DFT results

Calculations on CoNiAl6 in R3m with DFT-PBEsol (remark: another spin order may be lower) yield a total spin moment of 1.17 μB per formula unit.

With DFT-r2SCAN, we obtain for orthorhombic CoReSi in No. 62 (remark: the magnetic order is undecided) a total spin moment of 0.2 μB per formula unit.

With rVV10, we obtain for trigonal MoVSSe3 in No. 156 (remark: another spin order may be lower) a total spin moment of 0.93 μB per formula unit.

Calculations on cubic thallium monosulfide in No. 225 with DFT-PBE yield a total spin moment of 0.00 μB per formula unit.